{"compound": "Bi1 Ga2 S4", "space_group": "P4/nnc, No. 126", "system": "N_S center, under the most favorable growth conditions for the defect", "method": "r2SCAN with HSE06 band edges", "formation energy (charge +1, Fermi level at VBM) [eV]": 2.28, "formation energy (charge 0, Fermi level at VBM) [eV]": 2.91, "formation energy (charge -1, Fermi level at VBM) [eV]": 3.69}